Simulation summary

Q: What does DFT (PBEsol) give for PtAu (R-3m)?
A: The unit cell volume (hexagonal axes) is 96.55 Å³ and the number of formula units Z is 3.

Task: estimate the vdW-DF2 result for tetragonal MgLu₃Y₂ (P4/mmm, tetragonal).
Answer: unit cell volume 180.3 Å³, number of atoms in the cell 6 and volume per atom 30.06 Å³

Q: What does vdW-DF-C09 give for LiNbIrIn (F-43m)?
A: The unit cell volume is 252.0 Å³ and the number of formula units Z is 4.

Q: What does LAK give for B2 PdIn?
A: The unit cell volume is 37.51 Å³ and the number of formula units Z is 1.